DFT results

* Ru2FeO6 [P4_2/mnm, No. 136]: DFT-r2SCAN unit cell volume (18 atoms) 187.4 Å³
* Pb2CoMn3V2 [R3m, No. 160]: HSE12s unit cell volume (hexagonal axes) 326.3 Å³, number of formula units Z 3, volume per atom 13.60 Å³
* BiSnIn2Cu [P3m1, No. 156]: DFT-HSE06 unit cell volume 129.2 Å³, number of atoms in the cell 5
* ordered ZnSe0.5Te0.5 [P4/mmm, No. 123]: PET-OMat-S (machine-learned potential) unit cell volume 87.48 Å³, number of atoms in the cell 4, volume per atom 21.87 Å³
* ZnHg5S4Te2 [P3m1, No. 156]: GAM unit cell volume 365.8 Å³, number of atoms in the cell 12
* FeBi3O [Pm-3m, No. 221]: DFT-PBEsol (remark: not the ground state) unit cell volume (5 atoms) 112.3 Å³
* Al4SiAs2Te [I-4, No. 82]: DFT-r2SCAN unit cell volume 393.1 Å³, number of formula units Z 2, volume per atom 24.57 Å³
* AlSc4YN6 [P2/m, No. 10]: DFT-r2SCAN unit cell volume 138.7 Å³, number of formula units Z 1